Computed values

[r²SCAN+rVV10] SrSn2Br6·5H2O (C2/c, monoclinic): CBM effective mass = 1.80 m_0
[r2SCAN] GaAsO3 (Cm): CBM effective mass = 0.38 m_0
[r2SCAN] ordered SrPt4Sb2.5P3.5 (P1, triclinic) (remark: doubtful: the gap is so narrow that the bands may be inverted): CBM effective mass = 0.30 m_0
[r2SCAN] CsPaWO6 (Imma): CBM effective mass = 1.00 m_0